Computed values

When PbTiGeO5 in C2/c is calculated with MS2 (remark: doubtful: it includes the strain energy of another functional's geometry), the formation energy is -2.20 eV/atom.
When Lu(OH)2Cl in Pnma is calculated with r2SCAN+rVV10, the formation energy is -2.32 eV/atom.
When Ta3V8Mo in P3m1 is calculated with r2SCAN, the formation energy is -0.12 eV/atom.
We ran r2SCANh on SmTiO2N in Pmc2_1 and found that its formation energy is -3.02 eV/atom.
When ScInPo2 in R-3m is calculated with r2SCAN+rVV10, the formation energy is -0.74 eV/atom.
When MgNb2O5 in Cmcm is calculated with MS2 (remark: doubtful: it includes the strain energy of another functional's geometry), the formation energy is -2.68 eV/atom.
When CaMgZn2O2S2 in P3m1 (m/n superlattice, m = 1, n = 1) is calculated with SevenNet-0 (machine-learned potential), the formation energy is -1.69 eV/atom.
When LiSiNO in Pmmn is calculated with PBEsol, the formation energy is -1.76 eV/atom.
When FeSb2O4 in P42/mbc is calculated with LAK, the formation energy is -1.44 eV/atom.
When RbAu2AsS4 in I222 is calculated with r2SCAN+rVV10, the formation energy is -0.40 eV/atom.
When MgCd2ZnSTe3 in Amm2 is calculated with PET-OMat-S (machine-learned potential), the formation energy is -0.56 eV/atom.
When Mg3ZnSTe3 in R3m is calculated with PBEsol, the formation energy is -0.81 eV/atom.